DFT results

With r²SCAN, we obtain for NbAgF6 in P4_2/mcm a K0 of 41 GPa.
With r2SCAN+U, we obtain for TaZr2MnO8 in C2/m a dE_g/dP of -1.6 meV/GPa, a computed bandgap volume deformation potential αV of 0.31 eV, a computed dE_g^dir/d ln V of 0.66 eV, a d ln M/d ln V of 0.30 and a modulus of hydrostatic compression of 200 GPa.
Calculations on neutral H at an interstitial site in Ni6PtCo in P-6m2 (calculated in a cell of 24 atoms) with HSE06 (remark: doubtful: the cells may be in different spin or electronic states, so their differences needn't come from the stated change) yield a near-Fermi-level density of states (DOS, window half-width ≈ 0.4 eV) of 0.233 states/eV per atom, a spin polarisation in the vicinity of the Fermi level of -17.97 %, a total spin magnetic moment of the cell of 24.04 Bohr magnetons and a largest local magnetic moment (spin contribution) of 2.262 Bohr magnetons.
With HSE06, we obtain for CaCuTeO5 in C2/c a largest absolute integrated magnetization in any Cu atomic sphere of 0.76 Bohr magnetons.
With r2SCAN with HSE06 band edges, we obtain for Cu incorporated on the Ga sublattice in GaN a zero-phonon line energy E_ZPL for capture of an electron by the defect with charge 0 of 1.68 eV, a reorganization energy for electron capture by the q = 0 defect of 0.37 eV, a mean phonon energy Eph for capture of an electron by the 0 charge state of 68 meV and a vertical emission energy for radiative electron capture by the 0 state of 1.32 eV.
With r²SCAN, we obtain for In4Au3PtBa2 in P-4m2 a V/N of 26.0 Å3/atom.
With r²SCAN, we obtain for BaBi2O4 in C2/m a computed energy band gap of 3.08 eV.
With PET-MAD-S 1.6 (machine-learned potential), we obtain for MoZrN2 in Pnma a K0 of 259 GPa.
With r²SCAN, we obtain for InCo2Sc2 in Cmmm a scandium 3d occupation number per atom of 1.9, a band center ε_3d − EF of occupied Sc states of -1.89 eV, a cobalt 3d occupation number per atom of 7.9, a band center ε_3d − EF of occupied Co states of -2.09 eV, an indium 5s occupation number per atom of 1.3 and a band center ε_5s − EF of occupied In states of -5.74 eV.
With r2SCAN shifted to the HSE06 gap, we obtain for SnU3Rb4O12 in Im-3m a long-wavelength limit of the optical refractive index n∞ of 2.16, a clamped-ion dielectric permittivity ε(∞) of 4.65, an optical constant n at 589 nm of 2.26, a direct absorption onset at α = 1 μm⁻¹ of 3.14 eV, a computed energy difference ΔE (absorption onset minus band gap) of 0.64 eV and a direct absorption onset at α = 10 μm⁻¹ of 3.20 eV.
Calculations on TiLi2F6 in P4_2/mnm (biaxially strained by +0.8% in the (100) plane) with evGW0@r2SCAN yield a computed minimum direct energy gap of 9.535 eV.
Calculations on Ni9ScSb2 in P4/mmm with r²SCAN yield a product of resistivity and electron mean free path along the least favourable axis of 62.9 ×10⁻¹⁶ Ω m².
With PBEsol, we obtain for Al2CuTa3 in Pm a wavenumber of the lowest-lying optical phonon at the Brillouin zone centre (negative if imaginary) of 47.49 cm⁻¹.
With r²SCAN, we obtain for NH4AlGeO4 in Pna21 a ρ_calc of 2.67 g/cc, a formation energy with respect to competing phases of 1 meV atom⁻¹ and a cohesive energy per atom of 4.52 eV per atom.
Calculations on Zn incorporated on the Cu sublattice in anti-ReO3 Cu3N with HSE06 yield a trap level Et − Ev (+/0) of 0.85 eV and a trap depth Ec − Et (+/0) of 0.02 eV.
Calculations on Ba6As2PO in P21/c with HSE06 yield a computed energy band gap of 0.00 eV.